Compound  Symmetry  Theory  Result
TcH3C2O2Cl2  P-1  r²SCAN+rVV10  nearest neighbours (H–C) 1.09 Å; nearest neighbours (C–O) 1.27 Å; nearest neighbours (Tc–O) 2.03 Å; nearest neighbours (Tc–Cl) 2.29 Å
orthorhombic FrLuHgS3  Cmcm, orthorhombic  r²SCAN+rVV10  nearest neighbours (Hg–S) 2.45 Å; nearest neighbours (Lu–S) 2.73 Å; nearest neighbours (Fr–S) 3.55 Å
monoclinic Ba2Cu2NpSe5  C2/m, monoclinic  r²SCAN+rVV10  nearest neighbours (Cu–Se) 2.43 Å; nearest neighbours (Np–Se) 2.80 Å; nearest neighbours (Ba–Se) 3.18 Å
rhombohedral LaFeO3  R-3c  r²SCAN+U  nearest neighbours (Fe–O) 2.00 Å; nearest neighbours (La–O) 2.41 Å